DFT results

* tetragonal Ba₂PdIrO₆ in No. 87: DFT-r2SCAN formation energy -1.7 eV per atom